Calculated properties

When C2 Ca1 [I4/mmm] is calculated with r2SCAN shifted to the HSE06 gap, the direct optical absorption onset E_onset at 1 μm⁻¹ is 3.84 eV, the calculated onset energy in excess of the band gap E_g is 1.23 eV, the direct optical absorption onset E_onset at 10 μm⁻¹ is 4.36 eV, the linear absorption coefficient (direct transitions, 589 nm) is 0.00 per μm and the ideal PCE at 0.5 μm absorber thickness (direct transitions only) is 0.1 %.

We ran r2SCAN+U shifted to the HSE06 gap on F1 Fe1 O4 Se1 [C2/c] and found that its direct optical absorption onset E_onset at 1 μm⁻¹ is 4.17 eV, its calculated onset energy in excess of the band gap E_g is 0.22 eV, its direct optical absorption onset E_onset at 10 μm⁻¹ is 4.34 eV, its linear absorption coefficient (direct transitions, 589 nm) is 0.00 per μm and its ideal PCE at 0.5 μm absorber thickness (direct transitions only) is 0.0 %.

When F6 Li2 Si1 [P42/mnm] is calculated with r2SCAN shifted to the HSE06 gap, the direct optical absorption onset E_onset at 1 μm⁻¹ is 11.38 eV, the calculated onset energy in excess of the band gap E_g is 0.56 eV, the direct optical absorption onset E_onset at 10 μm⁻¹ is 11.82 eV, the linear absorption coefficient (direct transitions, 589 nm) is 0.00 per μm and the ideal PCE at 0.5 μm absorber thickness (direct transitions only) is 0.0 %.

When Cs2PuO2(OH)2 [P-1] is calculated with r2SCAN shifted to the HSE06 gap, the direct optical absorption onset E_onset at 1 μm⁻¹ is 3.02 eV, the calculated onset energy in excess of the band gap E_g is 0.05 eV, the direct optical absorption onset E_onset at 10 μm⁻¹ is 3.09 eV, the linear absorption coefficient (direct transitions, 589 nm) is 0.00 per μm and the ideal PCE at 0.5 μm absorber thickness (direct transitions only) is 4.3 %.

We ran r2SCAN+U shifted to the HSE06 gap on F4 Mo1 Rb1 [P21/c] and found that its direct optical absorption onset E_onset at 1 μm⁻¹ is 4.74 eV, its calculated onset energy in excess of the band gap E_g is 1.07 eV, its direct optical absorption onset E_onset at 10 μm⁻¹ is 7.54 eV, its linear absorption coefficient (direct transitions, 589 nm) is 0.00 per μm and its ideal PCE at 0.5 μm absorber thickness (direct transitions only) is 0.0 %.

When Ac1 O6 Sc1 U1 [P-31c] is calculated with r2SCAN shifted to the HSE06 gap, the direct optical absorption onset E_onset at 1 μm⁻¹ is 4.21 eV, the calculated onset energy in excess of the band gap E_g is 0.24 eV, the direct optical absorption onset E_onset at 10 μm⁻¹ is 4.90 eV, the linear absorption coefficient (direct transitions, 589 nm) is 0.00 per μm and the ideal PCE at 0.5 μm absorber thickness (direct transitions only) is 0.0 %.

When Cl4 S1 Sm2 [C2/c] is calculated with r2SCAN shifted to the HSE06 gap (remark: 4f levels left out), the direct optical absorption onset E_onset at 1 μm⁻¹ is 4.67 eV, the calculated onset energy in excess of the band gap E_g is 0.08 eV, the direct optical absorption onset E_onset at 10 μm⁻¹ is 4.78 eV, the linear absorption coefficient (direct transitions, 589 nm) is 0.00 per μm and the ideal PCE at 0.5 μm absorber thickness (direct transitions only) is 0.0 %.

When Cd1 Cu2 F8 [I422] is calculated with r2SCAN shifted to the HSE06 gap, the direct optical absorption onset E_onset at 1 μm⁻¹ is 3.84 eV, the calculated onset energy in excess of the band gap E_g is 0.13 eV, the direct optical absorption onset E_onset at 10 μm⁻¹ is 4.04 eV, the linear absorption coefficient (direct transitions, 589 nm) is 0.00 per μm and the ideal PCE at 0.5 μm absorber thickness (direct transitions only) is 0.2 %.

We ran r2SCAN+U shifted to the HSE06 gap on Cu1 Mg30 Ni1 O32 [P4/mmm] and found that its direct optical absorption onset E_onset at 1 μm⁻¹ is 4.90 eV, its calculated onset energy in excess of the band gap E_g is 2.02 eV, its direct optical absorption onset E_onset at 10 μm⁻¹ is 6.22 eV, its linear absorption coefficient (direct transitions, 589 nm) is 0.00 per μm and its ideal PCE at 0.5 μm absorber thickness (direct transitions only) is 0.1 %.

When H2 Na2 Se1 [C2/c] is calculated with r2SCAN shifted to the HSE06 gap, the direct optical absorption onset E_onset at 1 μm⁻¹ is 4.34 eV, the calculated onset energy in excess of the band gap E_g is 0.13 eV, the direct optical absorption onset E_onset at 10 μm⁻¹ is 4.46 eV, the linear absorption coefficient (direct transitions, 589 nm) is 0.00 per μm and the ideal PCE at 0.5 μm absorber thickness (direct transitions only) is 0.0 %.

When LaNb3O9 [C2/m] is calculated with r2SCAN shifted to the HSE06 gap, the direct optical absorption onset E_onset at 1 μm⁻¹ is 3.81 eV, the calculated onset energy in excess of the band gap E_g is 0.57 eV, the direct optical absorption onset E_onset at 10 μm⁻¹ is 4.37 eV, the linear absorption coefficient (direct transitions, 589 nm) is 0.00 per μm and the ideal PCE at 0.5 μm absorber thickness (direct transitions only) is 0.5 %.

When C12H8F3N3O [P-1] is calculated with r2SCAN+rVV10 shifted to the HSE06 gap, the direct optical absorption onset E_onset at 1 μm⁻¹ is 3.42 eV, the calculated onset energy in excess of the band gap E_g is 0.07 eV, the direct optical absorption onset E_onset at 10 μm⁻¹ is 3.59 eV, the linear absorption coefficient (direct transitions, 589 nm) is 0.00 per μm and the ideal PCE at 0.5 μm absorber thickness (direct transitions only) is 1.6 %.

We ran r2SCAN shifted to the HSE06 gap on SrDyAl3O7 [Cmm2] (remark: 4f levels left out) and found that its direct optical absorption onset E_onset at 1 μm⁻¹ is 6.21 eV, its calculated onset energy in excess of the band gap E_g is 0.30 eV, its direct optical absorption onset E_onset at 10 μm⁻¹ is 7.10 eV, its linear absorption coefficient (direct transitions, 589 nm) is 0.00 per μm and its ideal PCE at 0.5 μm absorber thickness (direct transitions only) is 0.0 %.

When Bi1 Cs3 O8 V2 [P-3m1] is calculated with r2SCAN shifted to the HSE06 gap+SOC, the direct optical absorption onset E_onset at 1 μm⁻¹ is 4.25 eV, the calculated onset energy in excess of the band gap E_g is 0.03 eV, the direct optical absorption onset E_onset at 10 μm⁻¹ is 4.25 eV, the linear absorption coefficient (direct transitions, 589 nm) is 0.00 per μm and the ideal PCE at 0.5 μm absorber thickness (direct transitions only) is 0.0 %.

We ran r2SCAN+rVV10 shifted to the HSE06 gap on KAcTeSe [R3m] and found that its direct optical absorption onset E_onset at 1 μm⁻¹ is 3.10 eV, its calculated onset energy in excess of the band gap E_g is 0.41 eV, its direct optical absorption onset E_onset at 10 μm⁻¹ is 3.29 eV, its linear absorption coefficient (direct transitions, 589 nm) is 0.00 per μm and its ideal PCE at 0.5 μm absorber thickness (direct transitions only) is 2.9 %.

When Mn1 Nb2 O6 [Pbcn] is calculated with r2SCAN+U shifted to the HSE06 gap, the direct optical absorption onset E_onset at 1 μm⁻¹ is 3.69 eV, the calculated onset energy in excess of the band gap E_g is 0.04 eV, the direct optical absorption onset E_onset at 10 μm⁻¹ is 3.77 eV, the linear absorption coefficient (direct transitions, 589 nm) is 0.00 per μm and the ideal PCE at 0.5 μm absorber thickness (direct transitions only) is 0.6 %.